Calculated properties

PtSb2 in #58 / r2SCAN / colour CIELAB (L*) 79 / colour CIELAB (a*) 0.00 / colour CIELAB (b*) -3 / colour CIELAB (C*) 3
ZrRuSn in #129 / r2SCAN / colour CIELAB (L*) 75 / colour CIELAB (a*) -6 / colour CIELAB (b*) 1 / colour CIELAB (C*) 6
V4Mn3Ir in #47 / r2SCAN / colour CIELAB (L*) 77 / colour CIELAB (a*) 2 / colour CIELAB (b*) 1 / colour CIELAB (C*) 2
La6ZnGe in #139 / r2SCAN / colour CIELAB (L*) 85 / colour CIELAB (a*) -1 / colour CIELAB (b*) 3 / colour CIELAB (C*) 3